Simulation summary

BaMn6O12 (C2/m, no. 12) by HSE => calculated E_gap 1.9 eV
CF3I (Cmce, no. 64) by HISS => calculated E_gap 5.2 eV